Simulation summary

According to r2SCAN, Al<sub>4</sub>O<sub>3</sub>(AsO<sub>4</sub>)<sub>2</sub> [P-1, No. 2] has a unit cell volume (Z = 1) of 168.0 Å³.
According to PBEsol, Nb4Mn4Ni4Tl3Ga [P-43m] (remark: not the ground state) has a unit cell volume (Z = 1) of 231.7 Å³.